| Compound | Case | Functional | Remark | Metastable acceptor ionization energy (0/-) [eV] | Metastable trap depth Ec − Et (0/-) [eV] |
|---|---|---|---|---|---|
| baddeleyite-type HfO₂ | barium–calcium defect pair (Ba(Hf)–Ca(Hf)) | HSE06 | the host may rearrange around Ba_Hf–Ca_Hf(0) | 1.91 | 3.78 |